Crystal & Symmetry & experiment & Functional & Remark & Result \\
\hline
C15H12O7 & P-1, No. 2 & - & r²SCAN+rVV10 & - & energy above hull 251 meV/atom; cohesive energy 5.19 eV/atom; density 1.59 g/cm³ \\
KTi2V3O12 & R-3c, No. 167 & - & r²SCAN & - & energy above hull 0.0 meV/atom; cohesive energy 6.05 eV/atom; density 2.91 g/cm³ \\
AcGaS3 & C2/m, No. 12 & - & r²SCAN+rVV10 & - & energy above hull 2 meV/atom; cohesive energy 4.91 eV/atom; density 5.34 g/cm³; formation energy with spin-orbit coupling -1.689 eV/atom \\
Fe2AuBr8 & C2/m & - & r²SCAN+U+rVV10 & - & energy above hull 102 meV/atom; density 4.75 g/cm³; formation energy with spin-orbit coupling -0.423 eV/atom \\
CsAuI2Cl & I4/mmm, No. 139 & - & r²SCAN+rVV10 & - & energy above hull 5 meV/atom; cohesive energy 2.74 eV/atom; density 5.58 g/cm³; formation energy with spin-orbit coupling -0.970 eV/atom \\
Li2NdPmSe4 & P2/m & - & r²SCAN & 4f levels left out & energy above hull 0.0 meV/atom; density 5.19 g/cm³ \\
beta-BaCu4S3 & - & - & r²SCAN & - & energy above hull 9 meV/atom; cohesive energy 4.10 eV/atom; density 5.64 g/cm³ \\
K2HfBr5Cl & I4mm & - & r²SCAN+rVV10 & - & energy above hull 18 meV/atom; cohesive energy 3.81 eV/atom; density 4.10 g/cm³; formation energy with spin-orbit coupling -1.889 eV/atom \\
Rb2Li2GeS4 & C2/c, No. 15 & - & r²SCAN+rVV10 & - & energy above hull 0.0 meV/atom; cohesive energy 3.64 eV/atom; density 2.90 g/cm³ \\
BaSrPdF6 & Aea2 & - & r²SCAN & - & energy above hull 14 meV/atom; cohesive energy 4.75 eV/atom; density 4.88 g/cm³ \\
SrCa3Mn3TiO12 & Amm2, No. 38 & - & r²SCAN+U & - & energy above hull 55 meV/atom; density 4.72 g/cm³ \\
CaYCuSe2S & Cmcm, No. 63 & - & r²SCAN & - & energy above hull 1 meV/atom; cohesive energy 4.81 eV/atom; density 4.79 g/cm³ \\
Na3LiTcO5 & P-1, No. 2 & - & r²SCAN & - & energy above hull 1 meV/atom; cohesive energy 4.35 eV/atom; density 3.80 g/cm³ \\
RbTaTeO6 & P-31c, No. 163 & - & r²SCAN & - & energy above hull 87 meV/atom; cohesive energy 5.17 eV/atom; density 5.32 g/cm³; formation energy with spin-orbit coupling -2.052 eV/atom \\
BaTa2F12 & P1, No. 1 & - & r²SCAN & - & energy above hull 25 meV/atom; cohesive energy 5.57 eV/atom; density 4.86 g/cm³; formation energy with spin-orbit coupling -3.670 eV/atom \\
barium orthogermanate (Ba2GeO4) & Pnma, No. 62 & density 5.71 g/cm³ (orthorhombic) & r²SCAN & - & energy above hull 72 meV/atom; cohesive energy 5.40 eV/atom; density 4.95 g/cm³ \\